{"compound": "W2CoB2", "space_group": "Immm", "method": "r2SCAN", "Drude plasma energy ħΩ_p [eV]": 4.41, "vF,rms [×10⁵ m/s]": 3.97, "electrical resistivity times electron MFP [×10⁻¹⁶ Ω m²]": 10.7, "minimum unscreened plasma frequency [eV]": 3.78, "ħω_p (max) [eV]": 5.09, "product of resistivity and electron mean free path along the most favourable axis [×10⁻¹⁶ Ω m²]": 8.45}
{"compound": "C₁₇H₁₅BrF₃NO₃", "space_group": "#4", "method": "r²SCAN+rVV10", "hull distance [meV atom⁻¹]": 338, "cohesive energy Ec [eV atom⁻¹]": 4.87, "theoretical density [g/cc]": 1.67}